At the r²SCAN+U level, Cr2O6Re [No. 136] shows a n(Cr 3d) per atom summed over filled states of 4.0, a VBM-referenced center of mass of the occupied Cr 3d partial DOS of -3.07 eV, a n(Re 5d) per atom summed over filled states of 4.1, a VBM-referenced center of mass of the occupied Re 5d partial DOS of -5.58 eV, a n(O 2p) per atom summed over filled states of 4.9 and a VBM-referenced center of mass of the occupied O 2p partial DOS of -4.56 eV.